Calculated properties

orthorhombic KTl2CuCl5 (No. 72); r2SCAN+rVV10; size of the spin moment per copper atom with spin-orbit interaction included: 0.52 Bohr magnetons